First-principles data

[r2SCAN] LaCa6Sr (C2/m): plasma energy = 1.25 eV, Fermi velocity vF (rms) = 1.75 ×10⁵ m/s, ρ0λ product = 59.8 ×10⁻¹⁶ Ω m², plasma frequency along the direction where it is lowest = 1.16 eV, Drude plasma energy (maximum over directions) = 1.32 eV, resistivity scaling figure of merit ρλ for the best axis = 54.0 ×10⁻¹⁶ Ω m²